DFT results

crystal & space group & method & remark & result \\
\hline
CuInSc₂ & P4/mmm, tetragonal & GGA-PBEsol & - & lowest q = 0 optical phonon frequency ν_opt (minus sign if imaginary) 108.2 cm-1 \\
L12 CoPt₃ & - & MS2 & - & bulk modulus B0 262 GPa \\
KMoRbS₄ & P2₁/m, monoclinic & r2SCAN+rVV10 & - & density-of-states mass of conduction electrons 3.9 m₀; CB effective density of states at 300 K 2e+20 cm^-3; energy offset of the second conduction band from the first 0.06 eV; hole effective mass 1.3 m₀; DOS effective mass m*_DOS (holes) 2.7 m₀; NV (300 K) 1.1e+20 cm^-3 \\
TiMo3N4 & Pm-3m & r²SCAN & - & log-log slope of magnetic moment versus volume 5.26; bulk modulus 286 GPa \\
CuKSe₃Te & P2₁/m, monoclinic & r2SCAN+rVV10 & - & interband part of Im ε(ω) at a photon energy of 3 eV 13; interband part of Im ε(ω) at a photon energy of 5 eV 4.3 \\
CuLa₂Pd₃Sn₄ & P4̄m2, tetragonal & r²SCAN & - & occupation n_5d per La atom 2.1; lanthanum 5d band centre (filled states only, Fermi level at zero) -2.14 eV; occupation n_4f per La atom 0.2; lanthanum 4f band centre (filled states only, Fermi level at zero) -1.62 eV; occupation n_4d per Pd atom 9.3; palladium 4d band centre (filled states only, Fermi level at zero) -3.43 eV \\
AgCuS₄TiZn & I4̄, tetragonal & PET-OMAD-S (machine-learned potential) & - & lowest q = 0 optical phonon frequency ν_opt (minus sign if imaginary) 68.54 cm-1 \\
Au₂Sn & P3̄m1, trigonal & r2SCAN+rVV10 & with spin-orbit coupling & signed distance to the hull of all other phases (positive above) 68 meV per atom \\